Calculated properties

Fm-3m NaI(110) on I-42d CuGaS2(110) by r²SCAN+rVV10 with HSE06 band edges → valence offset (film less substrate) -1.35 eV, conduction offset (film less substrate) 0.931 eV
tetragonal InGaP<sub>2</sub>(100) [zincblende (110)] on top of orthorhombic CaZrO<sub>3</sub>(001) by r²SCAN+rVV10 with HSE06 band edges → valence offset (film less substrate) 2.97 eV, conduction offset (film less substrate) -0.882 eV
tetragonal InGaAs<sub>2</sub>(100) [zincblende (110)] on top of cubic GaAs(110) by r²SCAN+rVV10 with HSE06 band edges (remark: not checked against measurements) → valence offset (film less substrate) 0.14 eV, conduction offset (film less substrate) -0.61 eV
tetragonal InGaP<sub>2</sub>(100) [zincblende (110)] on top of tetragonal InGaAs<sub>2</sub>(112) [zincblende (110)], lattice match 3 by DFT-HSE06 (remark: not checked against measurements) → valence offset (film less substrate) -0.49 eV, conduction offset (film less substrate) 0.71 eV
cubic AlAs(110) on top of cubic HfO<sub>2</sub>(110) by r²SCAN+rVV10 with HSE06 band edges → valence offset (film less substrate) 3.18 eV, conduction offset (film less substrate) -0.27 eV
tetragonal CdZnTe<sub>2</sub>(001) [zincblende (100)] on top of tetragonal AgLaOS(001) by r²SCAN+rVV10 with HSE06 band edges → valence offset (film less substrate) 0.12 eV, conduction offset (film less substrate) -0.74 eV
rhombohedral NaTmS<sub>2</sub>(10-14) on top of cubic CaF<sub>2</sub>(110), lattice match 2 by r²SCAN+rVV10 with HSE06 band edges (remark: 4f levels left out) → valence offset (film less substrate) 4.72 eV, conduction offset (film less substrate) -1.61 eV
tetragonal HfO<sub>2</sub>(100) on top of monoclinic ScNbO<sub>4</sub>(110), lattice match 2 by r²SCAN+rVV10 with HSE06 band edges → valence offset (film less substrate) 0.466 eV, conduction offset (film less substrate) 1.63 eV
cubic CdS(100) on top of chalcopyrite MgGeP<sub>2</sub>(001) by r²SCAN+rVV10 with dielectric-dependent hybrid r²SCAN band edges (remark: not checked against measurements) → valence offset (film less substrate) -0.72 eV, conduction offset (film less substrate) -0.38 eV
orthorhombic Sr<sub>2</sub>Sn(100) on top of monoclinic InTaO<sub>4</sub>(010) by r²SCAN+rVV10 with HSE06 band edges → valence offset (film less substrate) 4.36 eV, conduction offset (film less substrate) -0.47 eV
rhombohedral BiAlO<sub>3</sub>(11-20) on top of spinel MgSc<sub>2</sub>S<sub>4</sub>(110) by r²SCAN+rVV10 with HSE06 band edges → valence offset (film less substrate) -0.76 eV
Fm-3m K2PtCl6(111) on F-43m AlSb(110) by r²SCAN+rVV10 with HSE06 band edges → valence offset (film less substrate) -2.18 eV, conduction offset (film less substrate) -0.813 eV
F-43m AlSb(110) on I4/mmm Ca4Bi2O(001) by r²SCAN+rVV10 with HSE06 band edges → valence offset (film less substrate) -0.564 eV, conduction offset (film less substrate) 0.0673 eV
I-42d AgAlS2(110) on I-42d ZnGeP2(110), fit 2 by r²SCAN+rVV10 (remark: this method missed its lab check) → valence offset (film less substrate) -0.92 eV, conduction offset (film less substrate) 0.20 eV
I-42d MgGeP2(110) on I-42d CdSiAs2(110), fit 2 by r²SCAN+rVV10 (remark: this method missed its lab check) → valence offset (film less substrate) -0.41 eV, conduction offset (film less substrate) 0.16 eV
cubic ZnSe(110) on top of tetragonal ZnSnP<sub>2</sub>(110) by r²SCAN+rVV10 (remark: not checked against measurements) → valence offset (film less substrate) -0.49 eV, conduction offset (film less substrate) 0.00 eV
cubic GaSb(110) on top of cuprite Cu<sub>2</sub>O(110) by r²SCAN+rVV10 with HSE06 band edges → valence offset (film less substrate) 1.02 eV, conduction offset (film less substrate) -0.315 eV
cubic NaCl(110) on top of rhombohedral LiRhO<sub>2</sub>(10-14) by r²SCAN+rVV10 with HSE06 band edges → valence offset (film less substrate) -2.55 eV, conduction offset (film less substrate) 0.752 eV
Cmcm Gd3NbO7(010) on R-3m KPrO2(10-14) by r²SCAN+rVV10 with HSE06 band edges (remark: 4f levels left out) → valence offset (film less substrate) -0.14 eV, conduction offset (film less substrate) -0.91 eV
antifluorite K<sub>2</sub>Te(111) on top of rhombohedral MnTiO<sub>3</sub>(01-12) by r²SCAN+rVV10 with HSE06 band edges → valence offset (film less substrate) 0.204 eV, conduction offset (film less substrate) -0.370 eV
monoclinic La<sub>2</sub>Si<sub>2</sub>O<sub>7</sub>(011) on top of cubic LaAlO<sub>3</sub>(110) by r²SCAN+rVV10 with HSE06 band edges → valence offset (film less substrate) -0.93 eV, conduction offset (film less substrate) 1.15 eV
tetragonal Ca<sub>2</sub>ZnN<sub>2</sub>(001) on top of cubic BN(110), lattice match 2 by r²SCAN+rVV10 with HSE06 band edges → valence offset (film less substrate) 3.87 eV, conduction offset (film less substrate) -0.326 eV
Fm-3m ZrO2(110) on F-43m CuCl(100), fit 2 by r²SCAN+rVV10 with HSE06 band edges → valence offset (film less substrate) -3.37 eV, conduction offset (film less substrate) -0.735 eV
zinc-blende BeTe(110) on top of tetragonal Ga<sub>2</sub>AsP(112) [zincblende (110)], lattice match 2 by DFT-HSE06 (remark: not checked against measurements) → valence offset (film less substrate) 0.07 eV, conduction offset (film less substrate) 0.68 eV